Calculated properties

YV6Ge6 [P6/mmm]; DFT-r2SCAN; single-crystal elastic constant C11: 293 GPa; single-crystal elastic constant C12: 78.7 GPa; single-crystal elastic constant C13: 83.3 GPa; single-crystal elastic constant C33: 328 GPa; single-crystal elastic constant C44: 111 GPa
MgPt6Ga8 [R-3, no. 148]; DFT-r2SCAN; single-crystal elastic constant C15: -4.9 GPa
YIr3B [Pm-3m]; DFT-r2SCAN; single-crystal elastic constant C11: 444 GPa; single-crystal elastic constant C12: 132 GPa; single-crystal elastic constant C44: 93.8 GPa
PdAg5Au4 [P4/mmm, no. 123]; DFT-r2SCAN; single-crystal elastic constant C11: 175 GPa; single-crystal elastic constant C12: 95.4 GPa; single-crystal elastic constant C13: 120 GPa; single-crystal elastic constant C33: 153 GPa; single-crystal elastic constant C44: 45.0 GPa; single-crystal elastic constant C66: 20.1 GPa
Cu3AgZn4 [P4/mmm, no. 123]; DFT-r2SCAN; single-crystal elastic constant C11: 202 GPa; single-crystal elastic constant C12: 54.7 GPa; single-crystal elastic constant C13: 124 GPa; single-crystal elastic constant C33: 131 GPa; single-crystal elastic constant C44: 85.9 GPa; single-crystal elastic constant C66: 18.0 GPa
BaIr4Si4 [I4/m]; DFT-r2SCAN; single-crystal elastic constant C11: 228 GPa; single-crystal elastic constant C12: 135 GPa; single-crystal elastic constant C13: 135 GPa; single-crystal elastic constant C33: 257 GPa; single-crystal elastic constant C44: 68.2 GPa; single-crystal elastic constant C66: 77.6 GPa
Mg4Te3S [Pmm2, no. 25]; r2SCAN+rVV10 and r2SCAN; single-crystal elastic constant C44: 21.0 GPa; single-crystal elastic constant C55: 20.9 GPa; single-crystal elastic constant C66: 9.3 GPa
CaCrP4O12 [C2/c]; r2SCAN+U; single-crystal elastic constant C11: 51.0 GPa; single-crystal elastic constant C12: 28.1 GPa; single-crystal elastic constant C13: 29.6 GPa; single-crystal elastic constant C22: 91.3 GPa; single-crystal elastic constant C23: 47.9 GPa; single-crystal elastic constant C33: 61.5 GPa
BaCuSbTe3 [P21/m, no. 11]; r2SCAN+rVV10; single-crystal elastic constant C11: 47.9 GPa; single-crystal elastic constant C12: 29.6 GPa; single-crystal elastic constant C13: 24.2 GPa; single-crystal elastic constant C22: 78.3 GPa; single-crystal elastic constant C23: 15.7 GPa; single-crystal elastic constant C33: 66.4 GPa
double perovskite Ca2InOsO6; DFT-r2SCAN; single-crystal elastic constant C46: 0.8 GPa
TaPt6Al [P4/mmm, no. 123]; DFT-r2SCAN; single-crystal elastic constant C11: 370 GPa; single-crystal elastic constant C12: 210 GPa; single-crystal elastic constant C13: 206 GPa; single-crystal elastic constant C33: 364 GPa; single-crystal elastic constant C44: 126 GPa; single-crystal elastic constant C66: 131 GPa
LaZrAl4 [F-43m, no. 216]; DFT-r2SCAN; single-crystal elastic constant C11: 182 GPa; single-crystal elastic constant C12: 43.5 GPa; single-crystal elastic constant C44: 53.6 GPa
KNaSe [Pnma, no. 62]; r2SCAN+rVV10; single-crystal elastic constant C11: 43.4 GPa; single-crystal elastic constant C12: 15.5 GPa; single-crystal elastic constant C13: 13.4 GPa; single-crystal elastic constant C22: 47.7 GPa; single-crystal elastic constant C23: 21.6 GPa; single-crystal elastic constant C33: 36.5 GPa
La5As4S [Immm, no. 71]; r2SCAN+rVV10; single-crystal elastic constant C11: 132 GPa; single-crystal elastic constant C12: 24.7 GPa; single-crystal elastic constant C13: 67.4 GPa; single-crystal elastic constant C22: 176 GPa; single-crystal elastic constant C23: 24.4 GPa; single-crystal elastic constant C33: 130 GPa
C6H9BrN2O6P2 [P-1, no. 2]; r2SCAN+rVV10; single-crystal elastic constant C24: 10.7 GPa; single-crystal elastic constant C25: -3.9 GPa; single-crystal elastic constant C26: -5.7 GPa; single-crystal elastic constant C34: 3.1 GPa; single-crystal elastic constant C35: -7.4 GPa; single-crystal elastic constant C36: -0.2 GPa
ZnMo2O7 [P21, no. 4]; DFT-r2SCAN; single-crystal elastic constant C44: 18.7 GPa; single-crystal elastic constant C55: 14.8 GPa; single-crystal elastic constant C66: 10.2 GPa; single-crystal elastic constant C15: 9.0 GPa; single-crystal elastic constant C25: -1.2 GPa; single-crystal elastic constant C35: 11.8 GPa
C12H34Gd2N2O26P4 [P-1, no. 2]; r2SCAN+rVV10; single-crystal elastic constant C44: 19.4 GPa; single-crystal elastic constant C55: 23.5 GPa; single-crystal elastic constant C66: 13.6 GPa; single-crystal elastic constant C14: 5.2 GPa; single-crystal elastic constant C15: -1.5 GPa; single-crystal elastic constant C16: -6.4 GPa
C8H10N4O5 [P-1, no. 2]; r2SCAN+rVV10; single-crystal elastic constant C24: 0.8 GPa; single-crystal elastic constant C25: -0.6 GPa; single-crystal elastic constant C26: -1.6 GPa; single-crystal elastic constant C34: 2.4 GPa; single-crystal elastic constant C35: 3.0 GPa; single-crystal elastic constant C36: -2.2 GPa
Mg5Te4S [P3m1, no. 156]; r2SCAN+rVV10; single-crystal elastic constant C11: 59.7 GPa; single-crystal elastic constant C12: 33.1 GPa; single-crystal elastic constant C13: 29.0 GPa; single-crystal elastic constant C33: 66.2 GPa; single-crystal elastic constant C44: 11.5 GPa; single-crystal elastic constant C14: -0.5 GPa
Ti3CP [Cmcm, no. 63]; DFT-r2SCAN; single-crystal elastic constant C44: 115 GPa; single-crystal elastic constant C55: 147 GPa; single-crystal elastic constant C66: 161 GPa
YSc2As3 [P-3m1, no. 164]; DFT-r2SCAN; single-crystal elastic constant C11: 162 GPa; single-crystal elastic constant C12: 44.9 GPa; single-crystal elastic constant C13: 56.1 GPa; single-crystal elastic constant C33: 151 GPa; single-crystal elastic constant C44: 69.9 GPa; single-crystal elastic constant C14: 16.3 GPa
Mn2InTaO6 [R3]; r2SCAN+U; single-crystal elastic constant C11: 293 GPa; single-crystal elastic constant C12: 147 GPa; single-crystal elastic constant C13: 120 GPa; single-crystal elastic constant C33: 237 GPa; single-crystal elastic constant C44: 70.4 GPa; single-crystal elastic constant C14: 5.1 GPa
Sr2AgBiO6 [P21/c, no. 14]; DFT-r2SCAN; single-crystal elastic constant C44: 44.6 GPa; single-crystal elastic constant C55: 43.0 GPa; single-crystal elastic constant C66: 63.5 GPa; single-crystal elastic constant C15: 29.9 GPa; single-crystal elastic constant C25: 17.7 GPa; single-crystal elastic constant C35: -9.4 GPa
InAl7N8 [Cm, no. 8]; DFT-r2SCAN; single-crystal elastic constant C44: 117 GPa; single-crystal elastic constant C55: 108 GPa; single-crystal elastic constant C66: 107 GPa; single-crystal elastic constant C15: 1.1 GPa; single-crystal elastic constant C25: 2.6 GPa; single-crystal elastic constant C35: 1.1 GPa
KMgH9C2O10 [P-1]; DFT-r2SCAN; single-crystal elastic constant C24: -23.2 GPa; single-crystal elastic constant C25: 6.2 GPa; single-crystal elastic constant C26: -7.0 GPa; single-crystal elastic constant C34: -19.3 GPa; single-crystal elastic constant C35: 7.9 GPa; single-crystal elastic constant C36: -6.0 GPa
CuNi(CN)4 [Cmcm, no. 63]; r2SCAN+rVV10; single-crystal elastic constant C44: 0.6 GPa; single-crystal elastic constant C55: 1.9 GPa; single-crystal elastic constant C66: 13.4 GPa
AgScSn2Te4 [P2/m]; r2SCAN+rVV10; single-crystal elastic constant C11: 80.8 GPa; single-crystal elastic constant C12: 31.6 GPa; single-crystal elastic constant C13: 44.1 GPa; single-crystal elastic constant C22: 86.3 GPa; single-crystal elastic constant C23: 40.1 GPa; single-crystal elastic constant C33: 80.0 GPa
Ti5GaSn2 [I4/mcm]; DFT-r2SCAN; single-crystal elastic constant C11: 212 GPa; single-crystal elastic constant C12: 50.3 GPa; single-crystal elastic constant C13: 85.8 GPa; single-crystal elastic constant C33: 158 GPa; single-crystal elastic constant C44: 57.7 GPa; single-crystal elastic constant C66: 78.6 GPa
Zr4Pd3Pt [Pm, no. 6]; DFT-r2SCAN; single-crystal elastic constant C44: 61.8 GPa; single-crystal elastic constant C55: 22.4 GPa; single-crystal elastic constant C66: 65.5 GPa; single-crystal elastic constant C15: 0.9 GPa; single-crystal elastic constant C25: -0.2 GPa; single-crystal elastic constant C35: -1.9 GPa
SrSb2O4 [C2/m, no. 12]; r2SCAN+rVV10; single-crystal elastic constant C46: -2.4 GPa
C6H8KN5O2 [C2/c, no. 15]; r2SCAN+rVV10; single-crystal elastic constant C44: 3.7 GPa; single-crystal elastic constant C55: 8.8 GPa; single-crystal elastic constant C66: 4.6 GPa; single-crystal elastic constant C15: 5.3 GPa; single-crystal elastic constant C25: 4.0 GPa; single-crystal elastic constant C35: 3.8 GPa
WSb3(PO4)6 [R3, no. 146]; r2SCAN+U; single-crystal elastic constant C15: 7.7 GPa